mBEEF gives LiCoO₂ (lithium cobalt dioxide) (P6₃/mmc) a unit cell volume of 64.58 Å³, a number of formula units Z of 2 and a volume per atom of 8.072 Å³.
PET-OMAD-S (machine-learned potential) gives CrVO4-type thallic phosphate a cell volume (24 atoms) of 317.9 Å³.
revPBE+D3 predicts that K₂AgVS₄ (Fddd) has a cell volume V (64 atoms) of 1574 Å³.
PBEsol predicts that ordered Hg₀.₅Cd₀.₅S₀.₇₅Te₀.₂₅ (P4mm) has a unit-cell volume (8 atoms) of 185.4 Å³.
HSE06 gives AgCoPd₂As₂ (P-4m2) (remark: doubtful) a unit cell volume (6 atoms) of 97.40 Å³.
r²SCAN gives CuGa₂AsTe₂ (F222) a unit-cell volume of 617.8 Å³ and a number of atoms in the cell of 24.
HSE06 gives InCu (P63/mmc) a unit-cell volume of 76.61 Å³ and a number of formula units Z of 2.
PET-OMAD-S (machine-learned potential) gives D023 zirconium trialuminide a volume of the conventional unit cell of 272.7 Å³ and a number of formula units Z of 4.
r²SCAN+rVV10 gives Gd2Ni2Sn (Immm) a cell volume of 199.7 Å³ and a number of atoms in the cell of 10.
PBEsol gives NiCoPd₃Al (P-6m2) a cell volume V (Z = 1) of 79.32 Å³.
PBE gives RuAg (P-6m2) a unit cell volume of 31.57 Å³ and a number of formula units Z of 1.
r²SCAN predicts that Sc₂PtAu (P4/mmm) has a unit cell volume (4 atoms) of 74.16 Å³.
HSE06 predicts that SnGeAs3P (P2) has a cell volume V of 326.4 Å³ and a number of formula units Z of 2.
HSE12+SOC predicts that Nb₅Mn (Cmmm) (remark: doubtful: it relaxed to a cell whose proportions differ from the given one's by over 8%) has a unit-cell volume (Z = 2) of 200.6 Å³.
PET-OMat-S (machine-learned potential) gives Mg₄ZrTiFe₂Rh₈ (I4/mmm) a volume of the conventional unit cell of 476.0 Å³ and a number of formula units Z of 2.
MACE-MPA-0 (machine-learned potential) predicts that Ir₄Sn₃Pb (Imm2) has a volume of the unit cell of 326.0 Å³ and a number of formula units Z of 2.